Calculated properties

Q: What does PET-MAD-S 1.6+D3(BJ) (machine-learned potential) give for Cu2ZnSiTe3S [Pc]?
A: The unit-cell volume (Z = 2) is 380.7 Å³.

Task: estimate the DFT (PBEsol) result for monoclinic Si2GeC [Cm].
Answer: volume of the conventional unit cell (16 atoms) 239.1 Å³

Task: estimate the r²SCAN+U result for tetragonal Sr2MnRuO6 [I4/m].
Answer: volume of the conventional unit cell 240.2 Å³ and number of atoms in the cell 20

Task: estimate the r2SCAN meta-GGA result for monoclinic Rb2KLuF6.
Answer: conventional cell volume (20 atoms) 387.0 Å³ and volume per atom 19.35 Å³

Q: What does r2SCAN meta-GGA give for rhombohedral SrPd12P6 [R-3m]?
A: The unit cell volume (hexagonal axes) is 929.1 Å³, the number of atoms in the cell is 57 and the volume per atom is 16.30 Å³.

Q: What does r2SCAN meta-GGA give for triclinic CaRu2Se5 [P-1]?
A: The cell volume V is 1306 Å³ and the number of formula units Z is 8.

Task: estimate the DFT (PBE) result for cubic Mg3CdN [Pm-3m].
Answer: cell volume 83.36 Å³ and number of atoms in the cell 5

Task: estimate the r²SCAN-L result for weissbergite (TlSbS2) [P-1].
Answer: cell volume V 452.6 Å³, number of atoms in the cell 16 and volume per atom 28.29 Å³